Simulation summary

| Compound | Symmetry | Functional | Result |
|---|---|---|---|
| beta-platinum diiodide | P2_1/c | DFT (PBEsol) | unit cell volume (12 atoms) 380.5 Å³; volume per atom 31.71 Å³ |
| NaLiBeF4 | Pnma | r2SCAN meta-GGA | unit cell volume (Z = 4) 301.0 Å³; volume per atom 10.75 Å³ |
| chalcopyrite zinc tin arsenide | I-42d | r2SCAN meta-GGA | unit cell volume (16 atoms) 403.1 Å³; volume per atom 25.20 Å³ |
| SbAsO4 | P21/m | r2SCAN meta-GGA | unit cell volume (12 atoms) 183.2 Å³ |
| YLiO2 | R-3m | HSE06 hybrid DFT | unit cell volume (hexagonal axes, Z = 3) 179.0 Å³ |
| Pt2TiGe | Pmm2 | r2SCAN meta-GGA | unit cell volume (Z = 5) 331.2 Å³ |
| CsAg3Te2 | C2/m | r2SCAN+rVV10 | unit cell volume 705.1 Å³; number of formula units Z 4; volume per atom 29.38 Å³ |
| SrTaSbO6 | P312 | r2SCAN meta-GGA | unit cell volume 130.9 Å³; number of formula units Z 1 |
| Sr2Cu2Al | Immm | r2SCAN meta-GGA | unit cell volume 250.5 Å³; number of formula units Z 2 |
| NiB | Cmcm | vdW-DF3-opt2 | unit cell volume 64.00 Å³; number of atoms in the cell 8; volume per atom 8.000 Å³ |
| Gd2ZrPt5Se | I4/mmm | r2SCAN meta-GGA | unit cell volume 701.3 Å³; number of atoms in the cell 36 |
| CsBeVO4 | F-43m | r2SCAN+rVV10 | unit cell volume (Z = 4) 455.8 Å³; volume per atom 16.28 Å³ |